AgLa₃GeSe₃S₄ (space group P6₃, #173), temperature: 300
functional: Boltzmann equation in PET-MAD, on a structure that the potential relaxed and DFT didn't
wave-like tunneling fraction of κL at 300 K from the Boltzmann transport equation with a machine learning potential: 12.62 %
τ_4ph⁻¹/τ_tot⁻¹ for heat-carrying phonons at T = 300 K (machine-learned potential, Boltzmann equation): 9.0 %
phonon mean free path at 50% cumulative lattice thermal conductivity at 300 K (BTE, machine-learning potential): 20.1 nm
κ_lat (a axis, 300 K, MLIP-BTE): 1.03 W m⁻¹ K⁻¹
b-axis lattice thermal conductivity at 300 K (machine-learned interatomic potential, phonon BTE): 1.03 W m⁻¹ K⁻¹
lattice thermal conductivity κL in the c direction at 300 K from the phonon BTE with a machine learning interatomic potential: 1.84 W m⁻¹ K⁻¹

ZnGa₃ZrN₅ (space group R3m, #160), temperature: 300
functional: Boltzmann equation in PET-MAD, on a structure that the potential relaxed and DFT didn't
wave-like tunneling fraction of κL at 300 K from the Boltzmann transport equation with a machine learning potential: 0.79 %
τ_4ph⁻¹/τ_tot⁻¹ for heat-carrying phonons at T = 300 K (machine-learned potential, Boltzmann equation): 10.5 %
phonon mean free path at 50% cumulative lattice thermal conductivity at 300 K (BTE, machine-learning potential): 47.5 nm
κ_lat (a axis, 300 K, MLIP-BTE): 27.62 W m⁻¹ K⁻¹
b-axis lattice thermal conductivity at 300 K (machine-learned interatomic potential, phonon BTE): 27.62 W m⁻¹ K⁻¹
lattice thermal conductivity κL in the c direction at 300 K from the phonon BTE with a machine learning interatomic potential: 16.31 W m⁻¹ K⁻¹

lanthanum oxide (space group P3̄m1, #164), temperature: 300
functional: Boltzmann equation in PET-MAD, on a structure that the potential relaxed and DFT didn't
wave-like tunneling fraction of κL at 300 K from the Boltzmann transport equation with a machine learning potential: 8.90 %
τ_4ph⁻¹/τ_tot⁻¹ for heat-carrying phonons at T = 300 K (machine-learned potential, Boltzmann equation): 14.9 %
phonon mean free path at 50% cumulative lattice thermal conductivity at 300 K (BTE, machine-learning potential): 6.3 nm
κ_lat (a axis, 300 K, MLIP-BTE): 3.47 W m⁻¹ K⁻¹
b-axis lattice thermal conductivity at 300 K (machine-learned interatomic potential, phonon BTE): 3.47 W m⁻¹ K⁻¹
lattice thermal conductivity κL in the c direction at 300 K from the phonon BTE with a machine learning interatomic potential: 2.95 W m⁻¹ K⁻¹